Computed values

orthorhombic CaMg2CdSe4 (space group Fmmm) by MACE-MPA-0 (machine-learned potential) => unit cell volume (Z = 4) 743.4 Å³, volume per atom 23.23 Å³
Co2CuAuIn3Al3 (space group Pm) by DFT (PBE) => unit cell volume (Z = 1) 174.2 Å³
cubic ordered Hf0.5Ti0.5Cl3 (space group Fm-3m) by DFT (r2SCAN) => unit cell volume 959.3 Å³, number of atoms in the cell 32
rhombohedral Ga4TeSe3 (space group R3m) by rev-vdW-DF2 => unit cell volume (hexagonal axes) 1269 Å³, number of formula units Z 6, volume per atom 26.43 Å³
cubic krypton (space group Im-3m) by rVV10 => unit cell volume (2 atoms) 86.15 Å³, volume per atom 43.07 Å³
Co3NiAl4 (space group Im-3m) by MACE-MPA-0 (machine-learned potential) => unit cell volume 187.0 Å³, number of formula units Z 2
LaCu (space group Pnma) by DFT (r2SCAN) => unit cell volume (Z = 4) 196.9 Å³
2H-aluminium nitride by PET-MAD-S 1.6 (machine-learned potential) => unit cell volume 41.63 Å³, number of atoms in the cell 4, volume per atom 10.41 Å³
triclinic Fe3VO6 (space group P1) by r²SCAN+U => unit cell volume 441.6 Å³, number of atoms in the cell 40, volume per atom 11.04 Å³
trigonal La4Ag3Zn2 (space group P-3m1) by DFT (r2SCAN) => unit cell volume (Z = 1) 230.1 Å³
cubic Hf3GeO8 (space group P-43m) by DFT (PBE) => unit cell volume (Z = 1) 131.0 Å³
monoclinic Ge2BiSc3Te8 (space group Pm) by PET-OMAD-S (machine-learned potential) => unit cell volume (14 atoms) 432.3 Å³, volume per atom 30.88 Å³
tetragonal Ag2CuAuGa8 (space group I4/mmm) by r²SCAN+rVV10 => unit cell volume 431.6 Å³, number of formula units Z 2
Fe2GaV (space group Fm-3m) by hybrid DFT (HSE06) => unit cell volume (16 atoms) 179.7 Å³
orthorhombic RuZr2NbN4 (space group Cmmm) by PET-MAD-S 1.6 (machine-learned potential) => unit cell volume 179.0 Å³, number of formula units Z 2
trigonal RbZn2AsTe (space group P3m1) by hybrid DFT (HSE06) => unit cell volume 141.0 Å³, number of atoms in the cell 5